Computed values

Compound & Symmetry & Theory & Energy above the convex hull [meV/atom] & E$_{coh}$ [eV atom⁻¹] & D(E$_F$) [per eV per atom] & Band-structure Sommerfeld coefficient γ$_{band}$ [mJ/(mol K²)] & Crystallographic density D$_x$ [g cm⁻³] \\
\hline
Nb$_4$C$_3$As & P6$_3$/mmc & r²SCAN & 22 & 7.11 & 0.24 & 4.48 & 7.87 \\